* orthorhombic CuLuO3 (space group Pbcm): r2SCAN+U magnetic moment 0.00 μB/formula unit
* trigonal MnAgTeO6 (space group P-31c): r²SCAN total magnetic moment per formula unit 2.00 μB
* monoclinic La6Ge2I7 (space group C2/m): r2SCAN+rVV10 total magnetic moment 0.00 μB per formula unit
* cubic ThY3 (space group Pm-3m): r²SCAN (remark: the magnetic order is undecided) total magnetic moment per formula unit 0.57 μB
* orthorhombic ULi2F5 (space group Cmmm): r2SCAN+U total spin moment 0.00 μB/formula unit
* monoclinic Ba6Si (space group P21/c): r²SCAN net magnetic moment 0.26 μB per formula unit
* SnReS2Se2 (space group P3m1): rev-vdW-DF2 (remark: another spin order may be lower) total magnetic moment 0.87 μB/formula unit
* AgLuTe2 (space group R-3m): r²SCAN total spin moment per formula unit 0.00 μB
* tetragonal ZnMgO2 (space group P4/mmm): HSE06 net magnetic moment 0.00 μB per formula unit
* NaFeO2 (space group C2/m): rSCAN total magnetic moment 0.00 μB/formula unit
* triclinic V2TiZrO8 (space group P1): PBEsol+SOC (remark: another spin order may be lower) net moment 2.00 μB/formula unit
* rhombohedral ScMgNaTe3 (space group R3m): r2SCAN+rVV10 magnetic moment per formula unit 0.00 μB